DFT results

[DFT (r2SCAN)] tetragonal MgHf2ZrN4 [I4/mmm]: volume of the unit cell = 181.9 Å³, number of atoms in the cell = 16
[DFT (LDA)] rhombohedral ReSSe [R3m]: unit cell volume (hexagonal axes) = 158.2 Å³, number of atoms in the cell = 9
[DFT (r2SCAN)] orthorhombic Sc2Co2MnRuGe4 [C222] (remark: not the ground state): unit-cell volume = 313.2 Å³, number of formula units Z = 2
[PET-MAD-S 1.6+D3(BJ) (machine-learned potential)] W3S5Te [Cm]: unit cell volume = 348.3 Å³, number of atoms in the cell = 18, volume per atom = 19.35 Å³
[DFT (r2SCAN)] trigonal Al2V4O9 [P321]: volume of the conventional unit cell (30 atoms) = 283.8 Å³
[DFT (r2SCAN)] rhombohedral Rh2O3 [R-3m]: volume of the unit cell (hexagonal axes) = 166.5 Å³, number of atoms in the cell = 15
[WC] cubic Ca2RuH6 [Fm-3m]: volume of the conventional unit cell (36 atoms) = 363.3 Å³, volume per atom = 10.09 Å³
[SevenNet-0 (machine-learned potential)] Sc2RuPd [P4/mmm]: unit cell volume (Z = 1) = 69.33 Å³
[HSE06+D3] orthorhombic LiTlO [Pmmn]: volume of the unit cell (Z = 2) = 98.29 Å³
[DFT (r2SCAN)] cubic CaCdO2 [Fd-3m]: unit cell volume (Z = 16) = 853.8 Å³
[DFT-PBEsol] monoclinic LuPd2Au2 [C2/m]: unit-cell volume = 171.0 Å³, number of atoms in the cell = 10
[r²SCAN+rVV10] monoclinic LaIn2I5 [P21/m]: cell volume V (Z = 2) = 634.9 Å³